Task: estimate the r²SCAN result for monoclinic Mg3Mo2O8(OH)2 (#14).
Answer: hull distance 0.0 meV atom⁻¹, cohesive energy (E_coh) 5.23 eV per atom and D_calc 3.38 g/cc